## intermetallic CaCuAl3 (I4mm, #107)
r2SCAN meta-GGA results
electric field gradient Vzz at Ca: 1.55 ×10²¹ V/m²
electric field gradient asymmetry η at the calcium nucleus: 0.00
Ca NQCC (absolute value): 1.53 MHz
highest nuclear quadrupole resonance frequency of calcium: 0.327 MHz
electric field gradient Vzz at Cu: -1.10 ×10²¹ V/m²
electric field gradient asymmetry η at the copper nucleus: 0.00